[PBEsol+D3] ordered Cs0.25K0.75I (No. 221) (remark: doubtful: it includes the strain energy of another functional's geometry): enthalpy of mixing ΔH_mix from the Fm-3m end members KI and CsI = 28.26 meV per atom